Computed values

At the r²SCAN with spin–orbit coupling level, RbK2IF8 [I-4m2] shows a valence-band spin splitting Δv of 3 meV, a conduction-band split-off energy of 0.98 eV and a SOC-induced conduction-band spin splitting of 0.00 meV.

According to HSE06, Be2F8K2Pb [R-3m, No. 166] has a calculated smallest valence-to-conduction band separation at the same k-point of 7.22 eV, a bandgap calculated with spin–orbit coupling (SOC) of 6.45 eV and a calculated Eg^dir (with SOC) of 6.55 eV.

At the r²SCAN level, In4Li5 [P-3m1, No. 164] shows a Re(ε) at 633 nm of 12 and an imaginary permittivity ε″ at 633 nm of 26.

According to r²SCAN+rVV10 and r²SCAN, CuKTe [P6_3/mmc, No. 194] has a conduction-band Fröhlich electron–phonon coupling constant of 0.444, a binding energy of the electron polaron of 8.7 meV, a polaron mass for electrons of 0.15 m_e, a Fröhlich α (holes) of 0.753, a h⁺ polaron binding energy of 15 meV and a m* (hole polaron) of 0.48 m_e.

At the PBEsol level, a neutral As vacancy (site 1 of 2) in Y4As3Te [P63/mmc] (48-atom cell, from the pure elements) shows a defect formation energy of 3.6 eV.

According to r²SCAN, GeMgRh [Pnma, No. 62] has a bulk modulus B0 of 125 GPa.

According to PET-MAD-S 1.6 (machine-learned potential), ordered Zn0.2Cd0.8S0.4Se0.6 [R3m, No. 160] has a lowest q = 0 optical phonon frequency ν_opt (minus sign if imaginary) of 24.89 cm-1.

According to r²SCAN+U, CrNaO8W2 [P2/c, No. 13] has an average Na Bader charge of 0.90 e, an average Cr Bader charge of 1.93 e, an average W Bader charge of 3.17 e and an average O Bader charge of -1.15 e.

At the the study of doping limits (r²SCAN, against HSE06's band edges) level, AsTeY [Pnma, No. 62] shows a depth of the n-type pinning level below the bottom of the conduction band of -0.358 eV and a p-type doping limit relative to the valence band maximum of -0.46 eV.

At the r²SCAN level, Rh12Si6Sr [R-3m, No. 166] shows an average Sr Bader charge of 1.49 e, an average Rh Bader charge of -0.67 e and an average Si Bader charge of 1.10 e.

At the r²SCAN level, the (102) facet of As3Ca3Ga [Pnma, No. 62] shows a surface formation energy of 0.8 J/m².

At the r²SCAN level, AuPt2Zn8 [Immm, No. 71] shows a total DOS at the Fermi energy calculated with SOC of 0.25 per eV per atom.

At the r²SCAN level, Ca2Cu4ZnGa3 [P-4m2] shows a formation energy of -0.3 eV per atom.

According to PBEsol, the (11-20) facet of AgCo3Cu2 [P3m1, No. 156] (3.8 Å thick film) (remark: doubtful) has a spin polarization ratio near the Fermi energy of -60.47 %.

At the r²SCAN level, the (331) facet of Ga2In6O8Pt [Fm-3m, No. 225] (terminated by In2O (out of In3GaO) over half a plane of O, 2 O, InGa (out of In3GaO) and Pt) shows a calculated band gap at the surface of 0.58 eV.

According to r²SCAN, CuHfMgNi [F-43m, No. 216] has an absorption cross section per unit volume of a small sphere in water from 400 to 700 nm of 19 μm²/μm³ and an absorption cross section per unit volume of a small sphere in water from 700 to 1350 nm of 8.3 μm²/μm³.

According to r²SCAN, InPt4Ti [Cmcm, No. 63] has a Re(ε) at 633 nm of 9.1 and an imaginary permittivity ε″ at 633 nm of 33.

According to HSE06 with spin–orbit coupling, conduction electrons in Bi2Ga4O9 [Pbam, No. 55] has a (S²σ/τ)_max at T = 300 K of 4.1 ×10¹⁰ W/(m K² s), a (S²σ/τ)_max at T = 600 K of 12 ×10¹⁰ W/(m K² s) and a (S²σ/τ)_max at T = 900 K of 20 ×10¹⁰ W/(m K² s).

According to r²SCAN with spin–orbit coupling, AuInSe3Sn [Cmcm, No. 63] (remark: The undoped crystal's own electrons and holes change the coefficient by 10 μV/K or more up to 10¹⁹ per cm³ at 600 K and up to 10¹⁹ at 900 K, and the second set's often at heavier doping and lower temperature too. Those values hang on the gap, and on giving electrons and holes the same relaxation time. r2SCAN usually makes a gap too narrow. HSE06 gives these bands a gap of 0.63 eV) has a ni(300 K) of 1.6e+16 per cm³, a ni(600 K) of 1.6e+18 per cm³ and a ni(900 K) of 1e+19 per cm³.

According to r²SCAN, Rh2Sn4Y3 [C2/m, No. 12] has an Y 4d electron count per atom (filled states) of 2.1, an Y 4d-band center vs. EF (occupied states) of -2.23 eV, a Rh 4d electron count per atom (filled states) of 8.4, a Rh 4d-band center vs. EF (occupied states) of -2.51 eV, a Sn 5s electron count per atom (filled states) of 1.3 and a Sn 5s-band center vs. EF (occupied states) of -7.82 eV.

According to r²SCAN, LaSi10 [P63/mmc] has a volumetric mass density of 3.68 g/cm³.

According to r²SCAN+U, orthorhombic holmium chromite has a formation energy of -3.3 eV per atom.

At the r²SCAN level, GaTi2 [P6_3/mmc, No. 194] shows an electric field gradient Vzz at Ga of 2.06 ×10²¹ V/m², an EFG asymmetry parameter η at the Ga site of 0.00, an abs(CQ) for Ga of 8.53 MHz and a highest zero-field quadrupole resonance frequency of the Ga nuclei of 4.26 MHz.

At the r²SCAN+rVV10 level, CdAt2 [R-3m] shows a cell volume per atom of 39 Å³/atom.